Computed values

According to r2SCAN+rVV10, ordered Cs$_{0.5}$Rb$_{1.5}$CoO$_2$ (Amm2, no. 38) (remark: doubtful: it includes the strain energy of another functional's geometry) has a formation energy from the elements of -1.32 eV atom⁻¹.
According to r2SCAN with spin–orbit coupling, TiMoNi$_{14}$ (P4/mmm, no. 123) has a spin magnetization μ₀M of 0.33 T.
At the r²SCAN level, Y$_2$Rh$_3$Sn$_5$ (Cmc2$_1$, no. 36) shows a C$_{11}$ of 180 GPa, a C$_{12}$ of 82.2 GPa, a C$_{13}$ of 93.7 GPa, a C$_{22}$ of 172 GPa, a C$_{23}$ of 65.6 GPa and a C$_{33}$ of 158 GPa.
According to r2SCAN with spin–orbit coupling, free carriers (electrons) in Ba$_3$Al$_2$P$_4$ (Pnma, no. 62) has a Seebeck coefficient S at T = 300 K and doping concentration 1e+18 cm⁻³ of -534 uV/K, a Seebeck coefficient S at T = 300 K and doping concentration 1e+19 cm⁻³ of -342 uV/K, a Seebeck coefficient S at T = 300 K and doping concentration 1e+20 cm⁻³ of -183 uV/K and a Seebeck coefficient S at T = 300 K and doping concentration 1e+21 cm⁻³ of -58 uV/K.